First-principles data

crystal; space group; system; theory; specific surface energy [J m⁻²]
monoclinic NbVO5; Cc, #9; (010) face; DFT (r2SCAN); 0.92